First-principles data

formula & symmetry & case & theory & result \\
\hline
tetragonal Al$_{2}$AsP & P$\bar{4}$m2 & - & r2SCAN + SOC & undoped electrical conductivity over relaxation time along the a axis at 900 K 0.00042 ×10¹⁸ per Ω m s; intrinsic σ/τ along c at 900 K 0.00053 ×10¹⁸ per Ω m s \\
rhombohedral Ba$_{3}$Al$_{3}$As$_{5}$ & R$\bar{3}$c & native Al interstitial, at the chemical potential limit most favorable to the defect & r2SCAN+rVV10 with HSE06 band edges & formation energy (charge +3, Fermi level at VBM) -0.33 eV; formation energy (charge +2, Fermi level at VBM) 0.12 eV; formation energy (charge +1, Fermi level at VBM) 0.70 eV; formation energy (charge 0, Fermi level at VBM) 2.08 eV \\
triclinic Rb$_{2}$HgBe$_{15}$NiHf$_{16}$Te$_{16}$ & P1 & - & r2SCAN+rVV10 & bulk modulus B 35 GPa \\
orthorhombic MgScPt$_{4}$Si$_{2}$ & Amm2 & neutral antisite Sc on the Pt sublattice (site 1 of 2), cell size N$_{atoms}$ = 24 & PBEsol & electronic DOS in a window of about ±0.4 eV centered on the Fermi energy 0.388 states/eV per atom \\
rhombohedral Y$_{3}$Fe$_{7}$B$_{2}$ & R$\bar{3}$m & - & r2SCAN & occupation n_4d per Y atom 2.3; occupied Y 4d band centre relative to E$_{F}$ -1.94 eV; occupation n_3d per Fe atom 6.7; occupied Fe 3d band centre relative to E$_{F}$ -2.33 eV; occupation n_2p per B atom 2.8; occupied B 2p band centre relative to E$_{F}$ -3.35 eV \\
Gd2SiO5 & C2/c & neutral O vacancy, site 8f at 0.2 0.14 0.67, O-rich & r2SCAN & unrelaxed formation energy E$_{f}$ 6.47 eV; ΔM$_{tot}$ 0.0 Bohr magnetons \\
monoclinic Sr$_{2}$MnTaO$_{6}$ & C2/m & - & r2SCAN+U & absolute value of the spin moment μ$_{S}$ at the Mn site (SOC included) 3.31 Bohr magnetons \\
monoclinic La$_{6}$Rh$_{2}$O & P2$_{1}$/c & - & r2SCAN & La 5d partial density of states at the Fermi level per eV per La atom 0.86; La 4f partial density of states at the Fermi level per eV per La atom 0.080; Rh 4d partial density of states at the Fermi level per eV per Rh atom 0.25; O 2p partial density of states at the Fermi level per eV per O atom 0.054 \\